First-principles data

Rb₂ErPuTe₄ (space group P2/m) by r2SCAN+rVV10 -> shortest Er–Te distance 3.07 Å, shortest Pu–Te distance 3.15 Å, shortest Rb–Te distance 3.59 Å
DyCuW2O8 (space group P-1), holes by HSE06 hybrid DFT -> highest power factor normalised by the relaxation time at room temperature 7.3 ×10¹⁰ W/(m K² s), highest power factor normalised by the relaxation time at 600 K 13 ×10¹⁰ W/(m K² s), highest power factor normalised by the relaxation time at 900 K 14 ×10¹⁰ W/(m K² s)
Ba₇In(BO₃)₆ (space group R3̄) by r2SCAN meta-GGA -> incompressibility K 61.9 GPa
anti-CdI2-type dititanium oxide by TPSS (remark: doubtful: it includes the strain energy of another functional's geometry) -> enthalpy of formation -1.88 eV atom⁻¹
RbKMnS₃ (space group P1̄) by r2SCAN+rVV10 -> volume per atom 27.5 Å³ per atom
ScZr₂Ru₃ (space group P4/mmm), Ru-99 Moessbauer spectrometry by r2SCAN meta-GGA -> mean IS (vs. metallic Ru) -0.07 mm/s
Cd₂OS(001) surface (space group I4̄2d), top layer half a plane of Cd, then OS, from the bulk band edges by HSE06 hybrid DFT -> valence band maximum below the vacuum level 6.07 eV
Y₃Zn₂Ga (space group P3̄m1), V_{Ga}⁰, 36-atom supercell by r2SCAN meta-GGA -> D(E) averaged from about 0.4 eV below to about 0.4 eV above EF 0.724 states/eV per atom